{"compound": "NbWS₃Te", "space_group": "P3m1, #156", "method": "PBE+D3(BJ)", "unit cell volume (Z = 1) [Å³]": 116.8}
{"compound": "KMgAsO₄", "space_group": "I4̄, #82", "method": "HSEsol", "unit cell volume (14 atoms) [Å³]": 242.7}
{"compound": "SrNi₃Zn₂", "space_group": "P6/mmm, #191", "method": "r2SCAN", "unit cell volume (Z = 1) [Å³]": 92.04}
{"compound": "ordered Cd₀.₆Zn₀.₄S₀.₂Te₀.₈", "space_group": "Cm, #8", "method": "Stillinger-Weber (force field)", "unit cell volume [Å³]": 593.7, "number of atoms in the cell": 20, "volume per atom [Å³]": 29.68}
{"compound": "indium trifluoride (InF₃)", "space_group": "R3̄c, #167", "method": "HSE06", "unit cell volume (hexagonal axes) [Å³]": 395.3, "number of atoms in the cell": 24}
{"compound": "Ba₂LuHfHO₅", "space_group": "Pmc2₁, #26", "method": "r2SCAN", "unit cell volume [Å³]": 303.2, "number of atoms in the cell": 20}
{"compound": "Al7IrW12O48", "space_group": "P1", "method": "r2SCAN", "unit cell volume (68 atoms) [Å³]": 1059, "volume per atom [Å³]": 15.57}
{"compound": "CdSnAs2", "space_group": "R-3m", "method": "PET-OMAD-S (machine-learned potential)", "unit cell volume (hexagonal axes) [Å³]": 267.9, "number of formula units Z": 3, "volume per atom [Å³]": 22.32}